Calculated properties

orthorhombic In8Au2CaSr [Pmm2]; DFT (r2SCAN); unit cell volume 308.7 Å³; number of atoms in the cell 12
hexagonal Mg19SbC2ON7S2 [P63/mmc]; DFT (r2SCAN); unit cell volume (64 atoms) 917.1 Å³
zinc-blende ZnS [F-43m]; hybrid DFT (HSE06); volume of the unit cell 159.8 Å³; number of formula units Z 4
InGa3O6 [R3]; DFT (PBE); cell volume (hexagonal axes) 323.4 Å³; number of atoms in the cell 30
Se2S [C2]; PBE+D3(BJ); unit cell volume (Z = 2) 143.3 Å³
monoclinic Fe2Hf6N [P21/c]; DFT (r2SCAN); volume of the unit cell (18 atoms) 314.6 Å³; volume per atom 17.48 Å³
rhombohedral Al2TeSe [R3m]; PET-OMAD-S+D3(BJ) (machine-learned potential); cell volume (hexagonal axes) 311.9 Å³; number of atoms in the cell 12
In3AlAs4 [R3m]; DFT (PBEsol); volume of the conventional unit cell (hexagonal axes, 24 atoms) 644.2 Å³; volume per atom 26.84 Å³